Computed values

Crystal  Symmetry  Functional  Resistivity times mean free path along worst axis [×10⁻¹⁶ Ω m²]
Ti2Cr3Si  R-3m  DFT-r2SCAN  10.4